Hf2CuCo3 [P63/mmc]; r2SCAN; density of states within about 0.4 eV of the Fermi level: 0.773 states/eV per atom; spin polarisation near the Fermi level: -23.67 %; largest spin moment on one atom: 1.493 μB
Zn3AsTe2 [Cc]; r2SCAN; shear modulus: 16 GPa; Young's modulus: 44 GPa
AgTaO3 [R3c], n-type carriers; r²SCAN + SOC; highest power factor over relaxation time (300 K): 30 ×10¹⁰ W/(m K² s); highest power factor over relaxation time (600 K): 70 ×10¹⁰ W/(m K² s); highest power factor over relaxation time (900 K): 100 ×10¹⁰ W/(m K² s)
AuSbAs2 [C2/m]; r2SCAN; elastic constant (C11): 181 GPa; elastic constant (C12): 36.0 GPa; elastic constant (C13): 48.3 GPa; elastic constant (C22): 125 GPa; elastic constant (C23): 61.2 GPa; elastic constant (C33): 83.9 GPa
La2Al2Ge [Cmcm]; r2SCAN; shear modulus: 45.6 GPa; Young's modulus: 112 GPa; Poisson ratio: 0.22; density: 5.19 g/cm³; hydrostatic bulk modulus: 66.7 GPa; universal anisotropy index: 0.27
GeNb2O6 [Cc]; r2SCAN; largest shear thickness coupling k2: 2.6 %; largest clamped film e31f: 0.82 C/m²; largest harvesting figure: 2.2 GPa
Mg2PtZn [Cmcm]; r2SCAN; shear modulus: 37.7 GPa; Young's modulus: 98.4 GPa; Poisson ratio: 0.31; density: 7.58 g/cm³; hydrostatic bulk modulus: 83.7 GPa; universal anisotropy index: 0.64
NiPd6Pt [P4/mmm]; r2SCAN; states at Fermi level with spin-orbit coupling: 1.30 per eV per atom